Pt2Cu3 (C2/m) | r²SCAN | ε1 at 633 nm -9.9 | Im(ε) at 633 nm 22
LaPd2GeP (I4mm, No. 107) | r²SCAN | ε1 at 633 nm 3.8 | Im(ε) at 633 nm 15
Ti3Rh2Pt2 (C2/m, No. 12) | r²SCAN | ε1 at 633 nm 11 | Im(ε) at 633 nm 27
Ni6RhZn (P4/mmm, No. 123) | r²SCAN | ε1 at 633 nm -15 | Im(ε) at 633 nm 25
HfZrNi (Fmmm, No. 69) | r²SCAN | ε1 at 633 nm -8.7 | Im(ε) at 633 nm 23
CaCuAl (Pnma, No. 62) | r²SCAN | ε1 at 633 nm -8.1 | Im(ε) at 633 nm 20
Sr2ScO4 (I4/mmm, No. 139) | r²SCAN | ε1 at 633 nm 0.58 | Im(ε) at 633 nm 0.43
ZrTi2Mn (Immm, No. 71) | r²SCAN | ε1 at 633 nm 5.1 | Im(ε) at 633 nm 33